crystal & space group & system & method & result & measured \\
\hline
GaSb2O4Br & P4/mmm & - & DFT-HSE06 & strong-absorption onset (α = 10 μm⁻¹) 3.831 eV; reflectivity at 589 nm 17.36 %; real part of the complex refractive index at 589 nm 2.429; optical constant k at λ = 589 nm 0.000; real part of the complex refractive index at 193 nm 2.784; optical constant k at λ = 193 nm 2.074 & - \\
Na2AlBS4 & C2 & - & DSH & strong-absorption onset (α = 10 μm⁻¹) 6.048 eV; reflectivity at 589 nm 13.00 %; real part of the complex refractive index at 589 nm 2.128; optical constant k at λ = 589 nm 0.000; real part of the complex refractive index at 193 nm 3.484; optical constant k at λ = 193 nm 0.570 & - \\
GeZrO3 & Pm-3m & - & mBJ & strong-absorption onset (α = 10 μm⁻¹) 3.233 eV; reflectivity at 589 nm 21.87 %; real part of the complex refractive index at 589 nm 2.757; optical constant k at λ = 589 nm 0.000; real part of the complex refractive index at 193 nm 1.559; optical constant k at λ = 193 nm 1.800 & - \\
Mg2SiO4 & P-3m1 & - & TPSSh & strong-absorption onset (α = 10 μm⁻¹) 7.151 eV; reflectivity at 589 nm 5.740 %; real part of the complex refractive index at 589 nm 1.630; optical constant k at λ = 589 nm 0.000; real part of the complex refractive index at 193 nm 1.869; optical constant k at λ = 193 nm 0.028 & Mg2SiO4 (olivine): refractive index = 1.651 (at 589 nm, mean index) \\
Ca3As2 & P63/mmc & - & TASK & strong-absorption onset (α = 10 μm⁻¹) 3.394 eV; reflectivity at 589 nm 16.31 %; real part of the complex refractive index at 589 nm 2.355; optical constant k at λ = 589 nm 0.000; real part of the complex refractive index at 193 nm 1.753; optical constant k at λ = 193 nm 1.774 & - \\
KNaLiAg3P2 & R3m & - & DFT-r2SCAN & strong-absorption onset (α = 10 μm⁻¹) 1.529 eV; real part of the complex refractive index at 589 nm 3.779; real part of the complex refractive index at 193 nm 1.080; optical constant k at λ = 193 nm 1.333 & - \\
CaGeF6 & P-31c & - & DFT-r2SCAN & strong-absorption onset (α = 10 μm⁻¹) 8.109 eV; reflectivity at 589 nm 2.983 %; real part of the complex refractive index at 589 nm 1.417; optical constant k at λ = 589 nm 0.000; real part of the complex refractive index at 193 nm 1.522; optical constant k at λ = 193 nm 0.000 & - \\
ScHSSe & Cmc2_1 & +2% biaxial strain in the (010) plane & r2SCAN+D3(BJ) & strong-absorption onset (α = 10 μm⁻¹) 2.517 eV; reflectivity at 589 nm 23.30 %; real part of the complex refractive index at 589 nm 2.858; optical constant k at λ = 589 nm 0.144; real part of the complex refractive index at 193 nm 1.656; optical constant k at λ = 193 nm 1.038 & - \\
Cd2MgWO6 & P21/c & on the lattice of Ca2MgWO6 & DFT-PBEsol & strong-absorption onset (α = 10 μm⁻¹) 2.953 eV; reflectivity at 589 nm 22.15 %; real part of the complex refractive index at 589 nm 2.778; optical constant k at λ = 589 nm 0.000; real part of the complex refractive index at 193 nm 1.483; optical constant k at λ = 193 nm 0.800 & - \\
Na2BeGeSb2 & P3m1 & - & DFT (LDA) & strong-absorption onset (α = 10 μm⁻¹) 1.445 eV; reflectivity at 589 nm 48.62 %; real part of the complex refractive index at 589 nm 4.341; optical constant k at λ = 589 nm 2.296; real part of the complex refractive index at 193 nm 0.780; optical constant k at λ = 193 nm 2.076 & - \\
LaTaN2O & P3_221 & - & DFT-r2SCAN & strong-absorption onset (α = 10 μm⁻¹) 2.217 eV; reflectivity at 589 nm 30.70 %; real part of the complex refractive index at 589 nm 3.442; optical constant k at λ = 589 nm 0.369; real part of the complex refractive index at 193 nm 2.185; optical constant k at λ = 193 nm 1.414 & - \\
ordered Cd0.25Mg0.75Te & Pmm2 & - & DFT-r2SCAN & strong-absorption onset (α = 10 μm⁻¹) 3.259 eV; reflectivity at 589 nm 19.89 %; real part of the complex refractive index at 589 nm 2.610; optical constant k at λ = 589 nm 0.000; real part of the complex refractive index at 193 nm 2.073; optical constant k at λ = 193 nm 2.268 & - \\
InS & Pnnm & - & DFT-HSE06 & strong-absorption onset (α = 10 μm⁻¹) 2.635 eV; reflectivity at 589 nm 26.22 %; real part of the complex refractive index at 589 nm 3.099; real part of the complex refractive index at 193 nm 1.871; optical constant k at λ = 193 nm 2.031 & - \\